Crystal	Space group	Functional	1D u_rms(Rb) at 298 K [Å]	1D u_rms(Ca) at 298 K [Å]	1D u_rms(Br) at 298 K [Å]
Br6 Ca1 Rb4	R-3c	r2SCAN+rVV10	0.172	0.131	0.159